We ran SCAN+rVV10 on Cd2V2O7 in C2/m and found that its conventional cell volume is 306.6 Å³ and its number of formula units Z is 2.

When WS<sub>2</sub> (tungsten disulfide) in P6<sub>3</sub>/mmc, no. 194 is calculated with PBE+D3(BJ), the conventional cell volume (6 atoms) is 104.5 Å³.

We ran GGA-PBE on HgMgTe<sub>2</sub> in P3m1, no. 156 and found that its volume of the unit cell is 142.7 Å³ and its number of formula units Z is 1.

When CuY in Cmcm, no. 63 is calculated with HSE06 hybrid DFT, the cell volume (Z = 4) is 176.3 Å³.

When IrKCs<sub>2</sub>Br<sub>6</sub> in Fm-3m, no. 225 is calculated with AM05, the unit cell volume is 1433 Å³ and the number of formula units Z is 4.

When Ti<sub>3</sub>C<sub>2</sub>N in Immm, no. 71 is calculated with PET-OMAD-S (machine-learned potential), the unit cell volume is 116.0 Å³ and the number of atoms in the cell is 12.

We ran PET-OMat-S (machine-learned potential) on AgAl4Si in R-3m and found that its cell volume V (hexagonal axes, Z = 3) is 333.1 Å³ and its volume per atom is 18.51 Å³.

When Sn2Te5 in R-3m is calculated with r2SCAN+rVV10, the unit cell volume (hexagonal axes, Z = 3) is 678.5 Å³ and the volume per atom is 32.31 Å³.

When fluorite-type mercuric fluoride is calculated with r2SCAN meta-GGA, the volume of the unit cell (Z = 4) is 170.6 Å³ and the volume per atom is 14.22 Å³.

We ran r2SCANh on wakefieldite-(Nd) (neodymium vanadate) and found that its unit cell volume is 346.6 Å³, its number of formula units Z is 4 and its volume per atom is 14.44 Å³.

We ran MACE-MPA-0 (machine-learned potential) on HfTa2 in P-6m2 and found that its cell volume is 58.22 Å³, its number of atoms in the cell is 3 and its volume per atom is 19.41 Å³.

When PaCsF<sub>6</sub> in R-3, no. 148 is calculated with r2SCAN+rVV10, the unit cell volume (hexagonal axes, Z = 3) is 437.3 Å³.

We ran r2SCAN meta-GGA on Al<sub>6</sub>Cu<sub>6</sub>Mg in Immm, no. 71 and found that its unit cell volume is 361.1 Å³ and its number of atoms in the cell is 26.

We ran MACE-MPA-0 (machine-learned potential) on Ca2HfSnO6 in Pmm2 and found that its cell volume V is 138.8 Å³, its number of atoms in the cell is 10 and its volume per atom is 13.88 Å³.

We ran HSE06 hybrid DFT on antifluorite sodium selenide and found that its cell volume is 313.7 Å³ and its number of atoms in the cell is 12.

When NbC (niobium carbide) in F-43m, no. 216 is calculated with GGA-PBEsol, the volume of the unit cell (8 atoms) is 110.6 Å³.

We ran optB86b-vdW on Ir<sub>4</sub>N in Pm-3m, no. 221 and found that its cell volume V is 66.93 Å³ and its number of formula units Z is 1.

We ran EAM (force field) on Pd<sub>5</sub>Fe in Cmmm, no. 65 and found that its volume of the conventional unit cell (12 atoms) is 170.9 Å³.

We ran r2SCAN meta-GGA on In<sub>2</sub>Sr<sub>3</sub>As<sub>4</sub> in Pnnm, no. 58 and found that its volume of the conventional unit cell (Z = 2) is 522.7 Å³.

When ZnPtY<sub>2</sub> in Amm2, no. 38 is calculated with PET-OMAD-S (machine-learned potential), the unit-cell volume is 174.8 Å³, the number of atoms in the cell is 8 and the volume per atom is 21.85 Å³.

When Zr<sub>5</sub>GeN<sub>8</sub> in I-4, no. 82 is calculated with TM, the conventional cell volume (28 atoms) is 307.4 Å³ and the volume per atom is 10.98 Å³.

We ran r2SCAN meta-GGA on PbCuSc in F-43m, no. 216 and found that its unit cell volume is 249.0 Å³ and its number of atoms in the cell is 12.

When LiFeO<sub>2</sub> (lithium iron(III) oxide) in Pna2<sub>1</sub>, no. 33 is calculated with GGA-PBE, the cell volume (16 atoms) is 178.9 Å³.

When CaHe2SnF6 in Fm-3m is calculated with GGA-PBEsol, the cell volume (Z = 4) is 601.4 Å³.